Simulation summary

Crystal, Symmetry, Case, Theory, Result
strontium orthoplumbate, "P21/m, monoclinic", at 4 GPa, r²SCAN, lowest optical phonon at the zone centre (negative if imaginary) -139.6 cm⁻¹; mean electronic relative permittivity 3.699; long-wavelength refractive index (mean over directions) 1.923
Sr-Ni-Ga compound SrNiGa3, "I4mm, tetragonal", -, r²SCAN, formation energy -0.46 eV per atom
Cd4SF6, P42/nmc, -, r2SCAN shifted to the HSE06 gap, refractive index at long wavelengths 1.77; electronic permittivity 3.12; refractive index at 589 nm 1.80; birefringence at long wavelengths 0.021; birefringence at 589 nm 0.026; Abbe number 26
copper bromide Cu2Br3, "Imm2, orthorhombic", -, r2SCAN+rVV10, volume 24.4 Å³ per atom